DFT results

We ran the RPA on the spins' coupling (on r²SCAN+U's orbitals) on Tl2MoF5 (C2/c) and found that its E$_{AFM}$ − E$_{FM}$ (RPA) is -8 meV per magnetic atom and its RPA superexchange coupling across one anion is -3.8 meV.